Computed values

According to r²SCAN+rVV10, PbHgS (P2<sub>1</sub>/m, no. 11) has a calculated density of 8.44 g cm⁻³, an energy above the convex hull of competing phases of 149 meV atom⁻¹ and an E<sub>coh</sub> per atom of 2.58 eV per atom. At the r²SCAN+rVV10 level, amorphous yttrium hafnium oxide (Y<sub>0.9</sub>Hf<sub>0.1</sub>O<sub>1.55</sub>) (remark: a learned potential made the glass) shows a mass density (ρ) of 5.53 g cm⁻³. According to r²SCAN+rVV10, amorphous aluminum germanium silicon strontium oxide (Ge/(Al+Ge+Si+Sr) = 0.31, Si/(Al+Ge+Si+Sr) = 0.3, Sr/(Al+Ge+Si+Sr) = 0.05) (remark: a learned potential made the glass) has a mass density (ρ) of 3.24 g cm⁻³. At the DFT (r2SCAN) level, Sr<sub>2</sub>ZnPtO<sub>6</sub> (R-3, no. 148) shows a calculated density of 7.12 g cm⁻³. According to r²SCAN+rVV10, NiSn<sub>2</sub>Te<sub>3</sub> (P4/mmm, no. 123) has a calculated density of 6.58 g cm⁻³, an energy above the convex hull of competing phases of 249 meV atom⁻¹, an E<sub>coh</sub> per atom of 3.25 eV per atom and a density of states at the Fermi level of 0.77 per eV per atom. At the DFT (r2SCAN) level, Nb<sub>3</sub>Co<sub>4</sub>Zn (R-3m, no. 166) shows a calculated density of 8.721 g cm⁻³, a mean nearest-neighbour (NN) spacing of 2.577 Å, a lattice parameter along the a axis of 4.262 Å, a lattice parameter c of 21.05 Å and a Nb-site bond distance averaged over the first neighbor shell of 2.749 Å. According to DFT (r2SCAN), Fe<sub>5</sub>NiSi<sub>2</sub> (P-4m2, no. 115) has a calculated density of 7.38 g cm⁻³. According to r²SCAN+rVV10, Al2SnO5 (C2/c) has a calculated density of 5.39 g cm⁻³, an energy above the convex hull of competing phases of 31 meV atom⁻¹ and an E<sub>coh</sub> per atom of 5.96 eV per atom. At the r²SCAN+U level, Al<sub>2</sub>CrF<sub>9</sub> (P-3m1, no. 164) shows a calculated density of 3.11 g cm⁻³ and an energy above the convex hull of competing phases of 25 meV atom⁻¹. At the r²SCAN+rVV10 level, MgHgCd<sub>2</sub>Se<sub>4</sub> (I-42m, no. 121) shows a calculated density of 5.70 g cm⁻³, an energy above the convex hull of competing phases of 18 meV atom⁻¹ and an E<sub>coh</sub> per atom of 2.78 eV per atom. At the r²SCAN+U level, CaFeV(P<sub>2</sub>O<sub>7</sub>)<sub>2</sub> (P1, no. 1) shows a calculated density of 3.12 g cm⁻³ and an energy above the convex hull of competing phases of 19 meV atom⁻¹. At the r²SCAN+rVV10 level, amorphous lanthanum lead hafnium bismuth oxide (Pb/(La+Pb+Hf+Bi) = 0.19, Hf/(La+Pb+Hf+Bi) = 0.17, Bi/(La+Pb+Hf+Bi) = 0.14) (remark: a learned potential made the glass) shows a mass density (ρ) of 7.49 g cm⁻³. At the DFT (r2SCAN) level, Ba2CaMg2PbSb3 (P-3m1) shows a calculated density of 4.89 g cm⁻³, an energy above the convex hull of competing phases of 40 meV atom⁻¹ and an E<sub>coh</sub> per atom of 3.21 eV per atom. According to r²SCAN+rVV10, Bi<sub>2</sub>RuO<sub>5</sub> (P1, no. 1) has a calculated density of 9.01 g cm⁻³, an energy above the convex hull of competing phases of 37 meV atom⁻¹, an E<sub>coh</sub> per atom of 4.52 eV per atom and a density of states at the Fermi level of 0.07 per eV per atom. At the DFT (r2SCAN) level, NaLiB<sub>2</sub>N<sub>2</sub>H<sub>10</sub> (P-1, no. 2) shows a calculated density of 1.07 g cm⁻³, an energy above the convex hull of competing phases of 34 meV atom⁻¹ and an E<sub>coh</sub> per atom of 3.43 eV per atom. At the DFT (r2SCAN) level, AgZn2AlS4 (I-42m) shows a calculated density of 4.01 g cm⁻³, an energy above the convex hull of competing phases of 13 meV atom⁻¹ and an E<sub>coh</sub> per atom of 3.59 eV per atom. According to DFT (r2SCAN), Zn3Ga (R-3m) has a calculated density of 7.263 g cm⁻³, a mean nearest-neighbour (NN) spacing of 2.661 Å, a lattice parameter along the a axis of 2.897 Å, a lattice parameter c of 25.09 Å and a ⟨d<sub>NN</sub>⟩ (Ga site, 12-fold coordination) of 2.804 Å. According to r²SCAN+rVV10, ScAlP (Immm, no. 71) has a calculated density of 3.18 g cm⁻³, an energy above the convex hull of competing phases of 45 meV atom⁻¹, an E<sub>coh</sub> per atom of 4.93 eV per atom and a density of states at the Fermi level of 0.20 per eV per atom. At the r²SCAN+rVV10 level, In<sub>15</sub>B<sub>2</sub>As<sub>15</sub>S<sub>62</sub>F<sub>2</sub> (P1, no. 1) shows a calculated density of 3.43 g cm⁻³, an energy above the convex hull of competing phases of 117 meV atom⁻¹ and an E<sub>coh</sub> per atom of 3.38 eV per atom. According to r²SCAN+rVV10, amorphous Zr61Al39 oxynitride with 44% N (remark: a learned potential made the glass) has a mass density (ρ) of 4.769 g cm⁻³, an E of 145.733 GPa, a ⟨CN_cation⟩ of 5.254, an average bond length of 2.054 Å and a formation energy of -2.568 eV per atom. At the r²SCAN+rVV10 level, a-ScHfZrON (13.6 at.% Sc, 12.9 at.% Hf, 10.3 at.% Zr, 55.6 at.% O and 7.6 at.% N) (remark: a learned potential made the glass) shows a mass density (ρ) of 6.53 g cm⁻³. According to DFT (r2SCAN), La<sub>3</sub>Cu<sub>3</sub>Bi<sub>4</sub> (I-43d, no. 220) has a calculated density of 9.35 g cm⁻³ and an E<sub>coh</sub> per atom of 4.03 eV per atom. At the r²SCAN+rVV10 level, amorphous hafnium silicon aluminum oxide (Si/(Hf+Si+Al) = 0.25, Al/(Hf+Si+Al) = 0.09) (remark: a learned potential made the glass) shows a mass density (ρ) of 7.19 g cm⁻³. At the r²SCAN+rVV10 level, a-S-Se-Sb (33 at.% Se and 29 at.% Sb, balance S) shows a mass density (ρ) of 4.30 g cm⁻³.